Simulation summary

crystal  space group  system  functional  remark  formation enthalpy [eV atom⁻¹]
Sr3Ga2HfO8  P-3m1  -  r²SCAN  -  -2.89
rhombohedral C1 N2 O1 Sr2  R3̄m, rhombohedral  -  GGA-PBEsol  -  -1.53
orthorhombic La1 N2 O1 Ta1  Fmmm, orthorhombic  relaxed from Fmmm  r²SCAN  -  -2.25
NiAgIn2  Imm2  -  SevenNet-0 (machine-learned potential)  -  -0.07
CsRbSr2Bi2  P4mm  -  PBEsol+D3  -  -0.83
orthorhombic N4 Ta3  Amm2, orthorhombic  -  r²SCAN  -  -1.27
TaNbP  Pnma  -  r²SCAN  -  -0.82
trigonal Ge3 Si1  P3̄m1, trigonal  -  HSE  doubtful: it includes the strain energy of another functional's geometry  0.02
Fe6PbSi  P4/mmm  -  AM05  -  0.02
tetragonal Ag1 Ga4 Y2 Zn3  P4̄m2, tetragonal  -  r²SCAN  -  -0.47
LiZn2InO4  R-3m  -  r²SCAN  -  -1.76
tetragonal O2 Rb5 Te1 Zn1  P4/mmm, tetragonal  -  r2SCAN+rVV10  -  -1.21
Na2CuCl3  I4/mmm  -  RPA@r2SCAN  -  -1.57
orthorhombic Cd1 Cu2 Se1 Sn1 Te3  Ama2, orthorhombic  -  vdW-DF-cx  doubtful: it includes the strain energy of another functional's geometry  -0.10
half-Heusler LuPdSb  F4̄3m, cubic  -  r²SCAN  -  -1.17
monoclinic As5 La1  P2₁/m, monoclinic  -  r²SCAN  -  -0.59
tetragonal Ga2 Ni1 Se4  I4̄2m, tetragonal  -  HSE  -  -0.65
Ti2VAg  P4/mmm  -  r²SCAN  -  0.01
tetragonal Sn1 Y2  P4/nmm, tetragonal  -  DFT-LDA  -  -0.67
KNa2VSe4  I-42m  -  r²SCAN  -  -1.13
trigonal Mg1 S1 Se1 Zn1  P3m1, trigonal  -  r²SCAN  -  -1.24
PuNTe  P4/nmm  -  rVV10  -  -1.19
Sr3ZnGe3  C2/m  -  r²SCAN  -  -0.63
orthorhombic Ba5 Ga1 O11 Ru2  Pnma, orthorhombic  -  r²SCAN  -  -2.37